r2SCAN+D3(BJ) predicts that 2H-S<sub>2</sub>Sn has a cell volume V of 68.64 Å³, a number of formula units Z of 1 and a volume per atom of 22.88 Å³.